Computed values

Compound, Space group, Method, Result
Ni5PdPt3Fe3, "Pm, #6", PET-OMat-S (machine-learned potential), unit cell volume (12 atoms) 153.9 Å³; volume per atom 12.83 Å³
bismuth tungstate, "Aea2, #41", PET-OMat-S (machine-learned potential), unit cell volume 518.8 Å³; number of atoms in the cell 36